At the r²SCAN level, Cu₄S₃ (copper sulfide) (I4₁/amd, tetragonal) shows a cell volume (Z = 4) of 534.9 Å³ and a volume per atom of 19.10 Å³.
According to GGA-PBE, VFe (Pm-3m) has a unit-cell volume of 23.90 Å³ and a number of atoms in the cell of 2.
According to r²SCAN, CoBe₄Ga intermetallic (F-43m, cubic) has a cell volume V of 210.2 Å³, a number of atoms in the cell of 24 and a volume per atom of 8.760 Å³.
According to PET-OMAD-S (machine-learned potential), HfZrTi₂Cu₄Si₈ (I4mm, tetragonal) has a conventional cell volume of 452.7 Å³ and a number of formula units Z of 2.
At the vdW-DF level, Fe2OSe (R-3m) (remark: not the ground state) shows a unit-cell volume (hexagonal axes) of 170.4 Å³ and a number of atoms in the cell of 12.
According to AM05, zinc-blende HgS has a unit cell volume (8 atoms) of 210.0 Å³.
At the GGA-PBEsol level, HgPbSeTe (R3m, rhombohedral) shows a conventional cell volume (hexagonal axes, 12 atoms) of 432.3 Å³.
According to r²SCAN, Ba₂CuO₂(BO₃) (C2/m, monoclinic) has a conventional cell volume of 1147 Å³ and a number of atoms in the cell of 72.